Calculated properties

GGA-PBEsol run on Zn3Pb5Se4Te4 (Cm) finished: hole mass (harmonic mean over directions) = 0.456 m_e, median energy of the optical transitions = 3.058 eV
r²SCAN+D4 run on AlN finished: hole mass (harmonic mean over directions) = 0.709 m_e
r²SCAN run on Al5PAs3Sb (C222), C2 order with 40% unlike pairs finished: hole mass (harmonic mean over directions) = 0.276 m_e
r²SCAN run on SnPbSi2O8 (Cmm2) finished: hole mass (harmonic mean over directions) = 1.679 m_e
GGA-PBEsol run on Tl4AsP3S8Se8 (C2) finished: hole mass (harmonic mean over directions) = 0.510 m_e
r²SCAN run on PbGeTeO6 (P312) finished: hole mass (harmonic mean over directions) = 0.653 m_e, shear modulus (Hill average) = 53.59 GPa, Young's modulus (Hill average) = 139.5 GPa, elastic constant C11 = 258.8 GPa, elastic constant C12 = 117.1 GPa
LDA run on LaLuTa2O8 (C2) finished: hole mass (harmonic mean over directions) = 1.868 m_e
PBEsol+D3(BJ) run on stannite Cu2CdSiTe4 finished: hole mass (harmonic mean over directions) = 0.168 m_e
LDA run on RbNaNb2O6 (Pm) (remark: doubtful: the cell's symmetry or starting geometry may have kept it from a lower structure) finished: hole mass (harmonic mean over directions) = 1.512 m_e
GGA-PBEsol run on Hf2GeSiO8 (Cmm2) finished: hole mass (harmonic mean over directions) = 2.004 m_e, shear modulus (Hill average) = 126.5 GPa, Young's modulus (Hill average) = 321.4 GPa, Poisson's ratio (Hill average) = 0.271, longitudinal speed of sound in a polycrystal = 7.198 km/s
vdW-DF-C09 run on 4H-ZnS finished: hole mass (harmonic mean over directions) = 0.403 m_e; vs experiment: ZnS (phase not stated): hole mass = 0.58 m_e
GGA-PBEsol run on Cs4Au2PBi (Amm2) finished: hole mass (harmonic mean over directions) = 0.868 m_e, shear modulus (Hill average) = 4.86 GPa, Young's modulus (Hill average) = 13.23 GPa, Poisson's ratio (Hill average) = 0.360, longitudinal speed of sound in a polycrystal = 1.868 km/s
HISS run on Cd3Ga3Sb3Se2S (Cm) finished: hole mass (harmonic mean over directions) = 0.156 m_e, highest zone-centre vibration of the computed cell = 308.9 cm⁻¹
r²SCAN+D3(BJ) run on HfSn2S4Se2 (C2/m), sheet, 2 layers finished: hole mass (harmonic mean over directions) = 0.254 m_e
LDA run on LiH3O2 (C2/m), -1.5% biaxial strain in the (001) plane (remark: doubtful) finished: hole mass (harmonic mean over directions) = 2.671 m_e
GGA-PBEsol run on SrSnF6 (R-3) (remark: doubtful) finished: hole mass (harmonic mean over directions) = 7.188 m_e
HSE run on LiLu2NbO6 (P21/c) (remark: doubtful) finished: hole mass (harmonic mean over directions) = 3.125 m_e
LDA run on ordered Cs0.5K0.5S (Imm2) (remark: doubtful) finished: hole mass (harmonic mean over directions) = 2.385 m_e
GGA-PBEsol run on LuAgS2 (I41md) finished: hole mass (harmonic mean over directions) = 0.537 m_e
r²SCAN+D3(BJ) run on C34H44 (P-1), at 1.5 GPa (remark: doubtful) finished: hole mass (harmonic mean over directions) = 5.289 m_e
r²SCAN run on Al5As3Se3 (Pmm2), at 1 GPa finished: hole mass (harmonic mean over directions) = 0.947 m_e
r²SCAN run on AgGaSe2O8 (C2/m), +3.6% uniaxial strain along [001] (remark: doubtful: two programs disagree under PBEsol) finished: hole mass (harmonic mean over directions) = 4.303 m_e
r²SCAN+D3(BJ) run on W2MoSe4Te2 (P3m1) finished: hole mass (harmonic mean over directions) = 0.919 m_e
rev-vdW-DF2 run on CaS2C2O6H6 (R-3), on the lattice of CaS2C2O6F6 (remark: doubtful) finished: hole mass (harmonic mean over directions) = 5.252 m_e